Computed values

At the PET-OMat-S (machine-learned potential) level, VGeO4 [Pmmn, #59] shows a unit cell volume (24 atoms) of 240.2 Å³.
According to DFT-PBEsol, GeSi3 [R3m, #160] has a unit cell volume (hexagonal axes) of 247.7 Å³, a number of formula units Z of 3 and a volume per atom of 20.64 Å³.
At the DFT-PBEsol level, filled skutterudite LaRu4Sb12 shows a unit cell volume of 795.6 Å³ and a number of formula units Z of 2.
According to DFT-r2SCAN, ScRh2Bi [Fm-3m, #225] has a unit cell volume of 280.5 Å³ and a number of atoms in the cell of 16.